DFT results

r²SCAN with HSE06 band edges gives Mg on Y's site in 2H-YCuO2 (P63/mmc) (remark: further charges may be stable) an emission FWHM at 300 K for electron capture in charge state 0 of 0.47 eV.
r²SCAN predicts that monoclinic PdV2S5 (C2/m, no. 12) has a ΔH_f of -0.83 eV/atom.
r²SCAN with HSE06 band edges predicts that interstitial H in Mg3ZnO4 (Pm-3m) (in the growth that favours it most) has an E_form at the VBM (q = +1) of 0.08 eV and an E_form at the VBM (q = -1) of 7.49 eV.
r²SCAN predicts that the (010) facet of monoclinic Ti4CN3 (P2/c, no. 13) (Ti2N2 termination above Ti2CN) has a surface energy γ of 2.96 J/m^2.
r²SCAN predicts that tetragonal Sr3TiO5 (I4/mcm, no. 140) has a modulus of rigidity of 48.3 GPa, an E of 121 GPa, a Poisson ratio (ν) of 0.26, a calculated density of 4.77 g/cc, a bulk modulus B of 82.6 GPa and a universal elastic anisotropy (A_U) of 0.14.
r²SCAN+rVV10 predicts that hexagonal Y6FeSb2 (P-62m, no. 189) has an Y 4d orbital occupancy per atom of 2.1, an yttrium 4d band centre (filled states only, Fermi level at zero) of -1.70 eV, a Fe 3d orbital occupancy per atom of 6.6, an iron 3d band centre (filled states only, Fermi level at zero) of -2.73 eV, a Sb 5s orbital occupancy per atom of 1.5 and an antimony 5s band centre (filled states only, Fermi level at zero) of -9.88 eV.
PBEsol gives monoclinic CsI2 (C2/m, no. 12) ((100) plane strained biaxially by +2%) a relative permittivity ε_r (electronic contribution, averaged over directions) of 4.421 and an orientationally averaged refractive index in the long-wavelength limit of 2.103.
r²SCAN+rVV10 predicts that the Bi(0001)–BeAl2O4(100) (olivine structure) interface has a metal–substrate distance of 2.39 Å.
r²SCAN+rVV10 predicts that the V_Ti^{×} defect in monoclinic TiS3 (titanium trisulfide) (P21/m, no. 11) (Ti-rich chemical potentials) (remark: ends as S on Ti's site beside a vacancy of S) has a change in total magnetic moment of 0.0 Bohr magnetons.
r²SCAN+rVV10 predicts that monoclinic CsBiO2 (C2/c, no. 15) has a calculated density of 6.63 g/cc, a decomposition energy (negative if stable) of -12 meV per atom and a cohesive energy per atom of 3.76 eV/atom.
r²SCAN shifted to the HSE06 gap predicts that KGaF4 (Pnma) has an absorption threshold for vertical transitions at α = 1 μm⁻¹ of 8.34 eV, a calculated absorption onset energy minus bandgap of 0.33 eV, an absorption threshold for vertical transitions at α = 10 μm⁻¹ of 8.95 eV, a direct optical absorption coefficient α at λ = 589 nm of 0.00 per μm and an ideal solar cell efficiency η (thickness L = 0.5 μm, direct absorption) of 0.0 %.
r²SCAN gives the (10-10) facet of hexagonal Fe7C3 (Fe termination above 2 Fe) a surface energy γ of 2.20 J/m^2.
r²SCAN+rVV10 gives Sb2Si3S6 (P-1) a volume of 25.4 Å³ per atom.
LDA predicts that tetragonal Ti2Ru3Al (P4/mmm, no. 123) has a density of states within about 0.2 eV of the Fermi energy of 0.411 states/eV per atom.
r²SCAN gives Ti3InC2 MAX phase a Bader volume averaged over Ti sites of 9.3 Å³, a Bader volume averaged over In sites of 25.7 Å³ and a Bader volume averaged over C sites of 13.3 Å³.
r²SCAN predicts that monoclinic La2Cu2In3 (C2/m, no. 12) has a CIELAB lightness L* of 81, a colour parameter a* of 1, a CIELAB b* of 4 and a chroma (C*_ab) of 4.
r²SCAN+rVV10 predicts that Ti5Te4(110) on AlN(11-20) (remark: this method failed a lab check: work of separation) has a work of separation W_sep of 0.988 J/m^2.
r²SCAN predicts that triclinic Ag2AlSbS4 (P1, no. 1) has a frequency ω of the strongest infrared-active mode of 461 cm^-1, an IR intensity of the most intense mode of 807 km/mol, an infrared intensity sum of 3608 km/mol and a highest polar longitudinal optical phonon frequency of 494 cm^-1.
r²SCAN + spin-orbit coupling predicts that B-vanadium(V) oxide (C2/c, no. 15) has an undoped Seebeck coefficient at 900 K of -322 uV/K.
r²SCAN+rVV10 predicts that rhombohedral Y2InS (R-3m, no. 166) has a hyperbolic spectral bandwidth Δ(ħω) of 0.00 eV and an interband ε_2 averaged over 800–2500 nm of 22.
r²SCAN gives Li7NbO6 (P1) a calculated density of 3.16 g/cc, a decomposition energy (negative if stable) of 20 meV per atom and a cohesive energy per atom of 4.81 eV/atom.
r²SCAN predicts that Y3AgAu2Zn2In (Amm2) has a ΔH_f of -0.67 eV/atom.
r²SCAN predicts that monoclinic CoMn2Ni6 (C2/m, no. 12) (keeping the CoPd2Ni6 lattice) has a density of states within about 0.2 eV of the Fermi energy of 0.673 states/eV per atom, a spin polarization around the Fermi energy of -57.00 % and a maximum site-projected spin moment of 3.605 Bohr magnetons.
RPBE predicts that the (010) facet of monoclinic NiFeS4 (P21/c, no. 14) has an energy of carbon adsorption with the revised Perdew–Burke–Ernzerhof (RPBE) functional of 3.07 eV.
r²SCAN+rVV10 gives Cs3As2 (C2/c) a main component V_zz of the EFG tensor at As of 15.7 ×10²¹ V/m², an electric field gradient asymmetry η at the arsenic nucleus of 0.48, a magnitude of C_Q(As) of 118 MHz and a highest NQR transition frequency for As of 61.4 MHz.
r²SCAN predicts that cubic Cu3FeSe4 (P-43m, no. 215) has a volume of 21.1 Å³ per atom.
HSE06 predicts that cubic TaNiGa (F-43m, no. 216) has a frequency of the lowest Γ-point optical mode (negative values denote imaginary frequencies) of 205.5 cm^-1.
PBEsol predicts that MgGa (Cmcm) has a calculated density of 4.133 g/cc, an average nearest-neighbor distance of 2.736 Å, an a-axis lattice constant of 3.300 Å, a b of 10.55 Å, a lattice parameter c of 4.338 Å and an average Ga-site bond length (11 nearest neighbors) of 2.927 Å.
r²SCANh gives monoclinic Ag2Ga2Se3S (C2, no. 5) a volume of 23.9 Å³ per atom.
r²SCAN predicts that triclinic CeHf3O8 (P-1, no. 2) has a B/G of 1.93, a longitudinal wave velocity of 4.92 km s⁻¹, a v_t of 2.73 km s⁻¹, a v_m of 3.04 km s⁻¹, a Θ_D of 393 K and a lower limit of lattice thermal conductivity of 1.1 W/(m·K).
r²SCAN gives rhombohedral Li2HfTeO6 (R3, no. 146) a volume of 10.6 Å³ per atom.
WC predicts that rhombohedral KAlSbH (R3m, no. 160) (remark: without LO-TO splitting) has an ω_max(Γ) of 1545 cm^-1.